{"formula": "ordered Mg0.5Cd0.5SiSbAs", "sg": "C2", "xc": "Hartree-Fock", "transverse speed of sound in a polycrystal [km/s]": 2.938, "elastic Debye temperature [K]": 319.2}